Simulation summary

Q: What does DFT-PBEsol give for hexagonal PbTe (lead(II) telluride) (P6₃/mmc)?
A: The volume of the conventional unit cell is 135.8 Å³ and the number of atoms in the cell is 4.

Task: estimate the PET-OMat-S (machine-learned potential) result for trigonal InBN₂ (P3m1).
Answer: volume of the conventional unit cell (8 atoms) 85.93 Å³

Task: estimate the MACE-MPA-0 (machine-learned potential) result for orthorhombic Ni₅Cu₃Ru (Imm2).
Answer: volume of the conventional unit cell 209.6 Å³ and number of formula units Z 2

Q: What does DFT-HSE06 give for orthorhombic La₂Ba₂O₅ (Pnma)?
A: The volume of the conventional unit cell (Z = 4) is 744.8 Å³.

Task: estimate the DFT-PBEsol result for tetragonal AlAuS₂ (I4̄2d).
Answer: volume of the conventional unit cell 326.4 Å³ and number of atoms in the cell 16

Task: estimate the PET-OMAD-S (machine-learned potential) result for TiHfS4 (Cmmm).
Answer: volume of the conventional unit cell 246.0 Å³ and number of formula units Z 2

Task: estimate the PET-OMat-S (machine-learned potential) result for cubic TaCs₂I₆ (Fm3̄m).
Answer: volume of the conventional unit cell (Z = 4) 1681 Å³

Task: estimate the DFT (LDA) result for Hf2N2Se (P63/mmc).
Answer: volume of the conventional unit cell (10 atoms) 142.9 Å³

Task: estimate the DFT-r2SCAN result for tetragonal Zn₃Mg₂SeS₄ (I4̄m2).
Answer: volume of the conventional unit cell 428.0 Å³ and number of formula units Z 2

Task: estimate the DFT-PBEsol result for tetragonal AlZn₂PN₄ (I4̄).
Answer: volume of the conventional unit cell (16 atoms) 165.6 Å³ and volume per atom 10.35 Å³

Q: What does r2SCAN+rVV10 give for tetragonal Hf₂HSe (P4/nmm)?
A: The volume of the conventional unit cell is 132.5 Å³ and the number of formula units Z is 2.

Task: estimate the rev-vdW-DF2 result for rhombohedral Zn₂SSe (R3̄m).
Answer: volume of the conventional unit cell (hexagonal axes) 429.2 Å³ and number of formula units Z 6

Q: What does rVV10 give for orthorhombic SnTe (tin monotelluride) (Pnma)?
A: The volume of the conventional unit cell is 272.6 Å³ and the number of atoms in the cell is 8.

Q: What does DFT-HSE06 give for orthorhombic InSc₄YN₆ (Pmmm)?
A: The volume of the conventional unit cell (12 atoms) is 144.8 Å³.

Task: estimate the PET-OMat-S (machine-learned potential) result for hexagonal Bi₃AuGa₂ (P6/mmm).
Answer: volume of the conventional unit cell (Z = 1) 157.7 Å³

Task: estimate the DFT-PBEsol result for tetragonal ZnHgSe₂ (I4̄2d).
Answer: volume of the conventional unit cell 405.3 Å³, number of formula units Z 4 and volume per atom 25.33 Å³

Task: estimate the SOGGA result for tetragonal PbAl₄ (I4/m).
Answer: volume of the conventional unit cell (Z = 2) 193.5 Å³

Q: What does r2SCAN+U give for triclinic V₅O₆ (P1̄)?
A: The volume of the conventional unit cell is 113.3 Å³ and the number of atoms in the cell is 11.

Task: estimate the DFT-HSE06 result for tetragonal CuNi₂Ir (P4/mmm).
Answer: volume of the conventional unit cell (Z = 1) 47.11 Å³

Q: What does DFT (LDA) give for monoclinic Au₃PdTi (Cm)?
A: The volume of the conventional unit cell (10 atoms) is 155.3 Å³.

Q: What does SevenNet-0 (machine-learned potential) give for cubic Cu₃Hf (Pm3̄m)?
A: The volume of the conventional unit cell is 58.60 Å³ and the number of atoms in the cell is 4.

Q: What does DFT-r2SCAN give for monoclinic Ir₃RhGe₄ (Pm)?
A: The volume of the conventional unit cell (Z = 1) is 124.2 Å³.

Task: estimate the PET-MAD-S 1.6 (machine-learned potential) result for rhombohedral GaMoO₂ (R3̄m).
Answer: volume of the conventional unit cell (hexagonal axes, 12 atoms) 134.3 Å³

Task: estimate the PBE+SOC result for wurtzite BeTe (P63mc).
Answer: volume of the conventional unit cell 90.08 Å³ and number of atoms in the cell 4